Simulation summary

r²SCAN gives cubic Al2Ti3O [P4132, No. 213] a ΔEf of -1.29 eV per atom. r²SCAN predicts that tetragonal Ag2MgY2 [P4/mbm, No. 127] has a volume-normalized absorption cross section of a small nanosphere in water (400–700 nm) of 28 μm²/μm³ and a volume-normalized absorption cross section of a small nanosphere in water (700–1350 nm) of 6.0 μm²/μm³. r²SCAN gives monoclinic Pt2MoTi [P21/m, No. 11] a ρ_calc of 14.45 g/cm³, a formation energy with respect to competing phases of 129 meV atom⁻¹, an E_coh of 6.03 eV per atom and an electronic DOS g(EF) of 0.51 per eV per atom. r2SCAN + spin-orbit coupling predicts that 6H-Ru2CaBa3O9 has a MCA energy of 0.14 meV per magnetic atom. r2SCAN+rVV10 predicts that hexagonal VRb6P4 [P63mc, No. 186] has a N_3d(EF) of V in states/(eV·V atom) of 0.041 and a N_3p(EF) of P in states/(eV·P atom) of 2.27. r²SCAN predicts that tetragonal Ga2ZnNiY [I-4m2, No. 119] has a mean atoms-in-molecules (AIM) charge on Y of 1.71 e, a mean atoms-in-molecules (AIM) charge on Ni of -0.55 e, a mean atoms-in-molecules (AIM) charge on Zn of -0.17 e and a mean atoms-in-molecules (AIM) charge on Ga of -0.49 e. rVV10 gives hexagonal HgSnSe2 [P63mc, No. 186] an incompressibility of 23 GPa. r2SCAN + spin-orbit coupling predicts that electrons in InSnTe [R-3m] (remark: The undoped crystal's own electrons and holes change the coefficient by 10 μV/K or more up to 10¹⁸ per cm³ at 300 K, up to 10¹⁸ at 600 K and up to 10¹⁹ at 900 K, and the second set's often at heavier doping and lower temperature too. Those values hang on the gap, and on giving electrons and holes the same relaxation time. r2SCAN usually makes a gap too narrow. HSE06 gives these bands a gap of 0.20 eV) has a Seebeck coefficient at 300 K and a carrier concentration of 1e+18 cm⁻³ of -96 uV/K, a Seebeck coefficient at 300 K and a carrier concentration of 1e+19 cm⁻³ of -53 uV/K and a Seebeck coefficient at 300 K and a carrier concentration of 1e+20 cm⁻³ of -90 uV/K. r²SCAN gives orthorhombic PtK2O2 [Cmc21, No. 36] a static dielectric constant ε0 of 8.1. r²SCAN predicts that orthorhombic GaMn [Cmcm, No. 63] has a ρ_calc of 7.063 g/cm³, a ⟨dNN⟩ of 2.542 Å, a unit-cell parameter a of 2.884 Å, a lattice constant b of 10.02 Å, a c of 4.058 Å and a mean bond length between the Ga site and its 2 nearest neighbours of 2.569 Å. r²SCAN predicts that triclinic TiZnO3 [P-1, No. 2] has an energy above the ground-state hull of 135 meV atom⁻¹, an E_coh of 5.47 eV per atom and a ρ_calc of 3.80 g/cm³. Experimentally, TiZnO3 (R-3) has a density of 5.12 g/cm³ (298 K). HSE predicts that monoclinic BaGeO4H2 [Cc, No. 9] has a theoretical energy band gap of 5.87 eV. r2SCAN+rVV10 predicts that triclinic RbPBr3 [P-1, No. 2] has an effective mass of electrons at an angle of 9° to the crystallographic b axis of 0.67 mₑ, a conduction-band effective mass at 17° from [101] of 1.2 mₑ and an electron effective mass at 19° from the a axis of 4.3 mₑ. DFT-LDA gives rhombohedral CuCo3VTa [R3m, No. 160] a DOS near EF (about ±0.2 eV) of 1.302 states/eV per atom. r²SCAN gives orthorhombic Nb2RaF11 [Ibam, No. 72] an electronic density of states at the Fermi level N(EF) of 0.092 per eV per atom. r²SCAN gives Ca2Mg3 [P4/mmm] an interband ε2 at 0.5 eV of 61, an interband ε2 at 0.75 eV of 27, an interband ε2 at 1 eV of 17, an interband ε2 at 1.25 eV of 18, an interband ε2 at 1.5 eV of 13 and an interband ε2 at 2 eV of 7.8. r²SCAN gives Pt2ZrIn [P63/mmc] a volume-normalized absorption cross section of a small nanosphere in water (400–700 nm) of 10 μm²/μm³ and a volume-normalized absorption cross section of a small nanosphere in water (700–1350 nm) of 7.7 μm²/μm³. r²SCAN predicts that the 193Ir Mössbauer spectrum of rhombohedral Ag2PdIrBa6 [R3, No. 146] has an Ir isomer shift relative to Ir metal of 3.14 mm/s. vdW-DF-C09 gives rhombohedral InNi2La [R-3m, No. 166] a ΔEf of -0.26 eV per atom. r2SCAN+rVV10 predicts that orthorhombic BeZnI4 [I222, No. 23] has an electron effective mass along c of 0.67 mₑ, an electron mass parallel to the b-axis of 0.70 mₑ and a conduction-band effective mass along a of 0.87 mₑ. r²SCAN gives orthorhombic Pt3Rh [Cmmm, No. 65] a net magnetic moment μ of 0.49 μB/atom. r²SCAN predicts that PtSnSb [P21/c] has an average volume per atom of 23.5 Å3/atom. HSE predicts that Cs2ScV3F12 [R-3m] has a theoretical band gap in one spin channel of 9.12 eV. r²SCAN predicts that monoclinic HfIn2BaF8 [P2/m, No. 10] has an electron occupation of the 5d subshell per hafnium atom of 1.4, an occupied Hf 5d band centre relative to the VBM of -5.74 eV, an electron occupation of the 2p subshell per fluorine atom of 5.6 and an occupied F 2p band centre relative to the VBM of -4.43 eV. r2SCAN+U gives paramontroseite VO2 a Js of 0.36 T and an electron spin polarisation at εF of 100 %. r²SCAN predicts that triclinic Zr7O11N2 [P1, No. 1] has a NLO coefficient d_powder of 2.25 pm/V, a max. d_SHG (all polarizations parallel) of 4.54 pm/V and a Miller's delta of 0.024 pm/V. r²SCAN gives Cu3Al4PaO12 [Im-3] a Js of 0.13 T and an electron spin polarisation at εF of 100 %. r²SCAN predicts that the (001) facet of monoclinic Mo2Tm2C3 [C2/m, No. 12] (top layer Tm, then C) has a surface energy γ of 1.73 J/m2. HISS gives the (0001) facet of rhombohedral Al2Ga2Co3 [R-3m, No. 166] (19.2 Å film) a DOS near EF (about ±0.2 eV) of 0.534 states/eV per atom. r²SCAN gives the (100) surface of TbAl2 [Fd-3m] (ending in half a plane of Al over Tb) an outward displacement of the outermost Al atoms relative to the slab centre of -0.14 Å. r²SCAN gives monoclinic Ga2Pt6Ni [C2/m, No. 12] a resistivity × MFP, worst axis of 31.6 ×10⁻¹⁶ Ω m². r²SCAN predicts that rhombohedral InCu6 [R-3, No. 148] has a ⟨V_Bader⟩(Cu) of 12.4 Å3 and a ⟨V_Bader⟩(In) of 16.4 Å3.